First-principles data

Crystal & Method & Result \\
\hline
brannerite-type MgV2O6 & DFT-HSE06 & calculated minimum direct energy gap 4.17 eV \\
cubic YNi2(111)/hexagonal MoS2(0001) interface & r2SCAN+rVV10 & shortest film–substrate distance 2.14 Å \\